Calculated properties

| formula | symmetry | method | energy separation of the spin-split valence bands [meV] | valence-band spin-splitting coefficient α [eV Å] | CB spin splitting [meV] | linear spin-splitting coefficient of the conduction band [eV Å] |
|---|---|---|---|---|---|---|
| Ac$_{2}$UAs$_{2}$N$_{2}$ | C2/m | r²SCAN with spin–orbit coupling | 0.00 | 0.00 | 0.00 | 0.00 |